First-principles data

formula & space group & case & functional & remark & result \\
\hline
ITZO glass (In:Sn:Zn = 37:36:27) & - & - & r2SCAN with HSE06's shift & a learned potential made the glass & refractive index at a wavelength of 633 nm 2.115 \\
Al1 Y3 Zn2 & No. 123 & - & r2SCAN & - & bulk modulus K 66 GPa \\
LuOH & F-43m & - & LDA (VWN) & - & directionally averaged hole effective mass (harmonic mean) 1.640 m₀ \\
Au$_2$O$_3$ (110)/BaCu$_2$O$_2$ (001) interface & - & - & r2SCAN+rVV10 & - & work of separation 2.45 J m-2; shortest nearest-neighbor distance across the interface 1.87 Å; interface dipole 3.59 eV \\
Ge1 O6 Se2 & No. 205 & - & r2SCAN & - & elastic tensor component C$_{11}$ 93.7 GPa; elastic tensor component C$_{12}$ 47.3 GPa; elastic tensor component C$_{44}$ 67.3 GPa \\
Al1 Ca2 Sc1 Se5 & No. 36 & - & r2SCAN & - & elastic tensor component C$_{44}$ 24.2 GPa; elastic tensor component C$_{55}$ 30.1 GPa; elastic tensor component C$_{66}$ 28.0 GPa \\
KAmPO4 & Pnma & - & r2SCAN & - & E above hull 31 meV/atom; atomisation energy per atom 5.29 eV per atom; ρ$_{calc}$ 6.28 g/cm^3; spin-orbit-corrected formation energy per atom -2.701 eV per atom \\
Ba1 Mg1 Pt2 Sn1 & No. 119 & - & HSE06 & - & theoretical band gap E$_g$ 0.00 eV \\
Ba2 Nb2 O7 & No. 36 & Ba interstitial ($\mathrm{Ba_{i}}$) & r2SCAN with HSE06 band edges & - & number of unpaired spins in charge state +2 0.00; number of unpaired spins in charge state +1 1; number of unpaired spins in charge state 0 0.00 \\
ordered In$_{0.25}$Ga$_{0.75}$Te$_{0.25}$Se$_{0.75}$ & No. 1 & - & revPBE0 & - & theoretical maximum bandgap in the neighbourhood of the Fermi energy 1.543 eV; theoretical ε(lowest unoccupied) − ε(highest occupied) 1.543 eV \\
Ag2 S3 Si1 & No. 9 & holes & r2SCAN + SOC & - & S at carrier concentration 1e+18 cm⁻³ and T = 300 K 704 uV/K; S at carrier concentration 1e+19 cm⁻³ and T = 300 K 506 uV/K; S at carrier concentration 1e+20 cm⁻³ and T = 300 K 312 uV/K; S at carrier concentration 1e+21 cm⁻³ and T = 300 K 136 uV/K \\
S1 Se1 Sn3 Te1 & No. 11 & - & r2SCAN + SOC & The undoped crystal's own electrons and holes change the coefficient by 10 μV/K or more up to 10¹⁹ per cm³ at 600 K and up to 10¹⁹ at 900 K, and the second set's often at heavier doping and lower temperature too. Those values, of which some even have their sign reversed, hang on the gap, and on giving electrons and holes the same relaxation time. r2SCAN usually makes a gap too narrow. HSE06 gives these bands a gap of 0.54 eV & S (undoped, third-best conducting axis, 300 K) -603 uV/K; S (undoped, third-best conducting axis, 600 K) -338 uV/K; S (undoped, third-best conducting axis, 900 K) -265 uV/K \\